Calculated properties

DFT-r2SCAN run on Cd3MnTe4 (Pmm2) finished: cell volume = 274.8 Å³, number of formula units Z = 1, volume per atom = 34.35 Å³
LC-ωPBE run on FrCsTeCl6 (F-43m) finished: volume of the unit cell = 1219 Å³, number of formula units Z = 4
DFT-r2SCAN run on Sc5Sb4Se (I4/m) finished: volume of the unit cell = 490.7 Å³, number of formula units Z = 2
DFT-r2SCAN run on cubic BaSnO3 (Pm-3m) finished: volume of the unit cell = 70.80 Å³, number of atoms in the cell = 5
DFT-r2SCAN run on Li2RhGa (F-43m) finished: unit cell volume = 211.3 Å³, number of formula units Z = 4
vdW-DF-cx run on CsCu2I3 (Cmcm) finished: unit cell volume (24 atoms) = 802.8 Å³
r2SCAN+rVV10 run on (H3O)I·H2O (Pmc21) finished: cell volume V = 199.7 Å³, number of formula units Z = 2, volume per atom = 12.48 Å³
DFT-PBE run on In3Ga3AlSb7 (R3m) finished: cell volume V (hexagonal axes) = 1378 Å³, number of formula units Z = 3